Calculated properties

crystal & space group & case & method & remark & result \\
\hline
Ag2In2Se3Te & C2, No. 5 & Te-on-Se antisite, Wyckoff 4c, x = 0.25, y = 0.27, z = 0.74, in the chemical potential limit that most favors the defect & r2SCAN+rVV10 with HSE06 band edges & - & formation energy at the VBM for charge state 0 0.03 eV \\
α-SnSe & Pnma & Sb on Sn's site, in the growth that favours it most & r2SCAN+rVV10 with HSE06 band edges & - & formation energy at the VBM for charge state +1 -0.26 eV; formation energy at the VBM for charge state 0 0.78 eV \\
As2O6Sr & P-31m, No. 162 & vacant Sr site, in the growth regime where the defect forms most readily & r2SCAN with HSE06 band edges & further charges may be stable & formation energy at the VBM for charge state -2 7.70 eV \\
gudmundite (FeSSb) & - & S-site Br, in the growth regime where the defect forms most readily & r2SCAN with HSE06 band edges & - & formation energy at the VBM for charge state +1 1.06 eV; formation energy at the VBM for charge state 0 1.76 eV; formation energy at the VBM for charge state -1 3.02 eV \\